* Zn₂Ir₂La [I4/mmm]: DFT (PBEsol) density of states within about 0.2 eV of the Fermi level 0.447 states/eV per atom, Drude plasma energy (mean over directions) 4.068 eV, Drude plasma energy (in the basal plane) 3.987 eV, Drude plasma energy (along c) 4.224 eV, resistivity times mean free path, ρλ (mean over directions) 15.83 10⁻¹⁶ Ω m², resistivity times mean free path, ρλ (in the basal plane) 16.34 10⁻¹⁶ Ω m²
* In₆MgCa₂, film, in (101̄0) orientation,, slab thickness of about 11 Å, indexed in the ordered cell, In atoms nearest the surface replaced with Al: r2SCAN meta-GGA density of states within about 0.2 eV of the Fermi level 0.360 states/eV per atom
* CoV₃ [Pm3̄n], -3% axial strain in the [001] direction: r²SCAN+rVV10 density of states within about 0.2 eV of the Fermi level 0.653 states/eV per atom, energy relative to the unstrained cell 14.63 meV/atom, uniaxial stress, positive in tension -12.76 GPa
* Nb₂PdS₆ [C2/m]: r²SCAN+rVV10 density of states within about 0.2 eV of the Fermi level 0.142 states/eV per atom
* GaZnAg₃Mg(001) surface [P2₁/m], film thickness 8.9 Å: rMS-RPBEl density of states within about 0.2 eV of the Fermi level 0.320 states/eV per atom
* Al₄NiRh₃ [P4/mmm]: DFT (PBEsol) density of states within about 0.2 eV of the Fermi level 0.399 states/eV per atom, shear modulus (Hill average) 89.55 GPa, Young's modulus (Hill average) 234.1 GPa, elastic constant C11 299.0 GPa, elastic constant C12 136.5 GPa, elastic constant C13 172.3 GPa
* GaPt₆W [P4/mmm]: HSE06 hybrid DFT density of states within about 0.2 eV of the Fermi level 0.383 states/eV per atom
* LuO₃ [Cmcm], +2% biaxial strain parallel to (001), zero out-of-plane strain: DFT (PBEsol) density of states within about 0.2 eV of the Fermi level 1.134 states/eV per atom, energy relative to the unstrained cell 5.456 meV/atom, mean in-plane stress, positive in tension 3.747 GPa
* Al₄RhYGe₂ [R3̄m]: TASK density of states within about 0.2 eV of the Fermi level 0.198 states/eV per atom
* Nb2GaC [R-3m], (11-20) surface, 7.8 Å film: HSE06 hybrid DFT density of states within about 0.2 eV of the Fermi level 0.504 states/eV per atom
* SnSi₂ [Imma], -0.75% equibiaxial strain in (001): DFT (PBEsol) density of states within about 0.2 eV of the Fermi level 0.157 states/eV per atom, energy relative to the unstrained cell 1.014 meV/atom, mean in-plane stress, positive in tension -0.737 GPa
* Ni3Sb2As2 [P21/c], (010) surface, 6.4 Å film: BEEF-vdW density of states within about 0.2 eV of the Fermi level 0.976 states/eV per atom
* PtTa(110) surface [P4/mmm], film thickness 5.9 Å: HSE06 hybrid DFT density of states within about 0.2 eV of the Fermi level 0.631 states/eV per atom
* Rh₂LaB₂C [I4/mmm]: r2SCAN meta-GGA density of states within about 0.2 eV of the Fermi level 0.339 states/eV per atom
* Al₂PtBa [R3̄m]: HSE12s density of states within about 0.2 eV of the Fermi level 0.661 states/eV per atom, mean Fermi velocity 4.885 10⁵ m/s
* In₂Cu [P4/mmm]: AM05 density of states within about 0.2 eV of the Fermi level 0.344 states/eV per atom, mean Fermi velocity 11.59 10⁵ m/s